DFT results

- V$_{4}$W$_{3}$ (space group I4/mmm), +3.6% [110]/[001] shear strain: PBEsol+DMFT electronic heat capacity coefficient γ 19.320 mJ/(mol K²)
- Ni3Pd2Cu (space group P-3m1), at 3 GPa: PBEsol+DMFT electronic heat capacity coefficient γ 119.76 mJ/(mol K²)
- CaGa$_{2}$Bi (space group P4/mmm): r2SCAN energy above hull 187 meV/atom, cohesive energy 2.83 eV/atom, states at Fermi level 0.42 per eV per atom, unenhanced Sommerfeld coefficient 4.00 mJ/(mol K²), density 6.67 g/cm³, formation energy with spin-orbit coupling -0.306 eV/atom
- Ta$_{4}$Co$_{7}$Ag (space group R$\bar{3}$m), uniaxial [1$\bar{1}$00] strain of -3%: PBEsol+DMFT electronic heat capacity coefficient γ 51.56 mJ/(mol K²)